At the r2SCAN + spin-orbit coupling level, conduction electrons in Na2BaSi2O6 (P21) shows a thermoelectric power at 600 K and a carrier density of 1e+18 cm⁻³ of -484 uV/K, a thermoelectric power at 600 K and a carrier density of 1e+19 cm⁻³ of -289 uV/K and a thermoelectric power at 600 K and a carrier density of 1e+20 cm⁻³ of -117 uV/K.

At the HSE06 + spin-orbit coupling level, holes in skippenite (Bi2TeSe2) (R-3m) shows a thermoelectric power at 600 K and a carrier density of 1e+19 cm⁻³ of 270 uV/K, a thermoelectric power at 600 K and a carrier density of 1e+20 cm⁻³ of 235 uV/K and a thermoelectric power at 600 K and a carrier density of 1e+21 cm⁻³ of 106 uV/K.

According to HSE06 + spin-orbit coupling, electrons in NbP2 (C2/m) has a thermoelectric power at 600 K and a carrier density of 1e+18 cm⁻³ of 18 uV/K, a thermoelectric power at 600 K and a carrier density of 1e+19 cm⁻³ of 13 uV/K, a thermoelectric power at 600 K and a carrier density of 1e+20 cm⁻³ of -40 uV/K and a thermoelectric power at 600 K and a carrier density of 1e+21 cm⁻³ of -43 uV/K.

According to HSE06 + spin-orbit coupling, holes in ZrTiO4 (P1) has a thermoelectric power at 600 K and a carrier density of 1e+18 cm⁻³ of 744 uV/K, a thermoelectric power at 600 K and a carrier density of 1e+19 cm⁻³ of 546 uV/K, a thermoelectric power at 600 K and a carrier density of 1e+20 cm⁻³ of 349 uV/K and a thermoelectric power at 600 K and a carrier density of 1e+21 cm⁻³ of 170 uV/K.

At the r2SCAN + spin-orbit coupling level, conduction electrons in Ba2ScGaO5 (Imma) shows a thermoelectric power at 600 K and a carrier density of 1e+18 cm⁻³ of -524 uV/K, a thermoelectric power at 600 K and a carrier density of 1e+19 cm⁻³ of -328 uV/K, a thermoelectric power at 600 K and a carrier density of 1e+20 cm⁻³ of -149 uV/K and a thermoelectric power at 600 K and a carrier density of 1e+21 cm⁻³ of -42 uV/K.

According to HSE06 + spin-orbit coupling, conduction electrons in BeSnAsP (I212121) has a thermoelectric power at 600 K and a carrier density of 1e+18 cm⁻³ of -557 uV/K, a thermoelectric power at 600 K and a carrier density of 1e+19 cm⁻³ of -361 uV/K, a thermoelectric power at 600 K and a carrier density of 1e+20 cm⁻³ of -182 uV/K and a thermoelectric power at 600 K and a carrier density of 1e+21 cm⁻³ of -87 uV/K.

According to HSE06 + spin-orbit coupling, conduction electrons in Y2AgCuO4 (P-6m2) has a thermoelectric power at 600 K and a carrier density of 1e+18 cm⁻³ of -587 uV/K, a thermoelectric power at 600 K and a carrier density of 1e+19 cm⁻³ of -390 uV/K, a thermoelectric power at 600 K and a carrier density of 1e+20 cm⁻³ of -204 uV/K and a thermoelectric power at 600 K and a carrier density of 1e+21 cm⁻³ of -91 uV/K.

At the HSE06 + spin-orbit coupling level, electrons in InS (Pnnm) shows a thermoelectric power at 600 K and a carrier density of 1e+18 cm⁻³ of -528 uV/K, a thermoelectric power at 600 K and a carrier density of 1e+19 cm⁻³ of -332 uV/K and a thermoelectric power at 600 K and a carrier density of 1e+20 cm⁻³ of -152 uV/K.

At the r2SCAN + spin-orbit coupling level, holes in Cu2TiTe3 (C2/m) (remark: The undoped crystal's own electrons and holes change the coefficient by 10 μV/K or more up to 10²⁰ per cm³ at 300 K, up to 10²⁰ at 600 K and up to 10²⁰ at 900 K, and the second set's often at heavier doping and lower temperature too. Those values hang on the overlap, and on giving electrons and holes the same relaxation time. r2SCAN can close a real gap) shows a thermoelectric power at 600 K and a carrier density of 1e+18 cm⁻³ of 21 uV/K, a thermoelectric power at 600 K and a carrier density of 1e+19 cm⁻³ of 27 uV/K, a thermoelectric power at 600 K and a carrier density of 1e+20 cm⁻³ of 78 uV/K and a thermoelectric power at 600 K and a carrier density of 1e+21 cm⁻³ of 64 uV/K.

According to HSE06 + spin-orbit coupling, holes in Sr2Bi (I4/mmm) has a thermoelectric power at 600 K and a carrier density of 1e+18 cm⁻³ of -15 uV/K, a thermoelectric power at 600 K and a carrier density of 1e+19 cm⁻³ of -13 uV/K, a thermoelectric power at 600 K and a carrier density of 1e+20 cm⁻³ of 4 uV/K and a thermoelectric power at 600 K and a carrier density of 1e+21 cm⁻³ of 50 uV/K.

At the HSE06 + spin-orbit coupling level, holes in ZnInGaTe2Se2 (P1) shows a thermoelectric power at 600 K and a carrier density of 1e+18 cm⁻³ of 582 uV/K, a thermoelectric power at 600 K and a carrier density of 1e+19 cm⁻³ of 386 uV/K, a thermoelectric power at 600 K and a carrier density of 1e+20 cm⁻³ of 211 uV/K and a thermoelectric power at 600 K and a carrier density of 1e+21 cm⁻³ of 90 uV/K.

According to r2SCAN + spin-orbit coupling, conduction electrons in MoP4 (C2/c) (remark: The undoped crystal's own electrons and holes change the coefficient by 10 μV/K or more up to 10²⁰ per cm³ at 300 K, up to 10²⁰ at 600 K and up to 10²¹ at 900 K, and the second set's often at heavier doping and lower temperature too. Those values hang on the overlap, and on giving electrons and holes the same relaxation time. r2SCAN can close a real gap. HSE06 gives these bands a gap of 0.03 eV) has a thermoelectric power at 600 K and a carrier density of 1e+18 cm⁻³ of -19 uV/K, a thermoelectric power at 600 K and a carrier density of 1e+19 cm⁻³ of -20 uV/K, a thermoelectric power at 600 K and a carrier density of 1e+20 cm⁻³ of -35 uV/K and a thermoelectric power at 600 K and a carrier density of 1e+21 cm⁻³ of -60 uV/K.

At the HSE06 + spin-orbit coupling level, holes in Hg2SnSe4 (I-4) shows a thermoelectric power at 600 K and a carrier density of 1e+18 cm⁻³ of 582 uV/K, a thermoelectric power at 600 K and a carrier density of 1e+19 cm⁻³ of 388 uV/K, a thermoelectric power at 600 K and a carrier density of 1e+20 cm⁻³ of 218 uV/K and a thermoelectric power at 600 K and a carrier density of 1e+21 cm⁻³ of 94 uV/K.

According to r2SCAN + spin-orbit coupling, holes in BaZnOS (Cmcm) has a thermoelectric power at 600 K and a carrier density of 1e+18 cm⁻³ of 592 uV/K, a thermoelectric power at 600 K and a carrier density of 1e+19 cm⁻³ of 395 uV/K, a thermoelectric power at 600 K and a carrier density of 1e+20 cm⁻³ of 206 uV/K and a thermoelectric power at 600 K and a carrier density of 1e+21 cm⁻³ of 76 uV/K.

According to HSE06 hybrid DFT, holes in Nd2O2Te (I4/mmm) has a thermoelectric power at 600 K and a carrier density of 1e+18 cm⁻³ of 703 uV/K, a thermoelectric power at 600 K and a carrier density of 1e+19 cm⁻³ of 504 uV/K, a thermoelectric power at 600 K and a carrier density of 1e+20 cm⁻³ of 308 uV/K and a thermoelectric power at 600 K and a carrier density of 1e+21 cm⁻³ of 125 uV/K.

According to r2SCAN + spin-orbit coupling, holes in NbAs2 (C2/m) (remark: The undoped crystal's own electrons and holes change the coefficient by 10 μV/K or more up to 10²⁰ per cm³ at 300 K, up to 10²¹ at 600 K and up to 10²¹ at 900 K, and the second set's often at heavier doping and lower temperature too. Those values, of which some even have their sign reversed, hang on the overlap, and on giving electrons and holes the same relaxation time. r2SCAN can close a real gap. HSE06 gives these bands no gap) has a thermoelectric power at 600 K and a carrier density of 1e+18 cm⁻³ of -11 uV/K, a thermoelectric power at 600 K and a carrier density of 1e+19 cm⁻³ of -9 uV/K, a thermoelectric power at 600 K and a carrier density of 1e+20 cm⁻³ of 11 uV/K and a thermoelectric power at 600 K and a carrier density of 1e+21 cm⁻³ of 62 uV/K.